N12 predicts that HfAu2Al [Fm-3m] has a unit cell volume (16 atoms) of 280.9 Å³.
r2SCAN meta-GGA predicts that BaGaAlO4 [P63] has a unit cell volume of 643.0 Å³ and a number of formula units Z of 6.
BEEF-vdW predicts that AgCuGa2Te3S [Cm] has a unit cell volume of 448.5 Å³ and a number of atoms in the cell of 16.
HSE06 hybrid DFT gives IrSbTe [P213] a unit cell volume of 263.0 Å³ and a number of atoms in the cell of 12.
PBE+U predicts that CuFe2Sb2O8 [P-1] has a unit cell volume (Z = 1) of 169.7 Å³.
r2SCAN meta-GGA gives Hf2TiNiSi4 [Pm] a unit cell volume (Z = 1) of 126.1 Å³.
DFT (PBEsol) gives Hf4Sn2SiGeO16 [P-4m2] a unit cell volume of 290.5 Å³, a number of formula units Z of 1 and a volume per atom of 12.10 Å³.
revPBE+D3 predicts that monoclinic Cu2SnS3 has a unit cell volume of 465.6 Å³ and a number of atoms in the cell of 24.
r2SCAN meta-GGA predicts that Ba11Cd8Bi14 [C2/m] has a unit cell volume (Z = 2) of 2435 Å³ and a volume per atom of 36.90 Å³.
SevenNet-l3i5 (machine-learned potential) gives CaRhF6 [R-3] a unit cell volume (hexagonal axes) of 379.4 Å³ and a number of atoms in the cell of 24.
r²SCAN+rVV10 predicts that TlGa3(BO3)4 [R-3c] has a unit cell volume (hexagonal axes) of 1108 Å³ and a number of atoms in the cell of 120.
HSE06 hybrid DFT predicts that AgBSe2 [I-42d] has a unit cell volume of 305.2 Å³, a number of formula units Z of 4 and a volume per atom of 19.07 Å³.
r2SCAN meta-GGA gives C14 Laves phase KNa2 a unit cell volume (12 atoms) of 592.4 Å³.
r2SCAN meta-GGA predicts that U5Ge3 [I4/mcm] has a unit cell volume of 765.4 Å³ and a number of atoms in the cell of 32.
r2SCAN meta-GGA gives Y8RuPd2 [C2/m] a unit cell volume of 574.2 Å³, a number of formula units Z of 2 and a volume per atom of 26.10 Å³.
HSE06 hybrid DFT predicts that MgCd3Se4 [P-43m] has a unit cell volume of 226.5 Å³, a number of formula units Z of 1 and a volume per atom of 28.31 Å³.
DFT (PBE) gives CrTaO4 [Cmmm] a unit cell volume (12 atoms) of 132.8 Å³ and a volume per atom of 11.07 Å³.
LDA+U gives ordered Sn0.5Si0.5O2 [Cmmm] a unit cell volume of 116.1 Å³, a number of atoms in the cell of 12 and a volume per atom of 9.679 Å³.
PET-OMat-S (machine-learned potential) predicts that Ti3NbCo8 [P-4m2] has a unit cell volume of 148.0 Å³, a number of atoms in the cell of 12 and a volume per atom of 12.33 Å³.
r2SCAN meta-GGA gives Si2(CN2)N2 [Aea2] a unit cell volume of 368.2 Å³ and a number of formula units Z of 4.
DFT (PBE) predicts that MgY4ScRu2 [R-3m] has a unit cell volume (hexagonal axes) of 547.0 Å³ and a number of formula units Z of 3.
r2SCAN meta-GGA gives Sc6CoO12 [R-3] a unit cell volume (hexagonal axes) of 621.3 Å³ and a number of formula units Z of 3.
r²SCAN+D3(BJ)-ATM predicts that KBr2 [R-3m] has a unit cell volume (hexagonal axes) of 783.4 Å³, a number of formula units Z of 6 and a volume per atom of 43.52 Å³.
r2SCAN meta-GGA gives Ba2Sr2Mg4Si3Ge [I4mm] a unit cell volume of 654.8 Å³, a number of atoms in the cell of 24 and a volume per atom of 27.28 Å³.